| crystal | symmetry | theory | total spin magnetisation (μ₀M_spin) [T] |
|---|---|---|---|
| CoNi5 | C2/m, #12 | r2SCAN with spin–orbit coupling | 0.99 |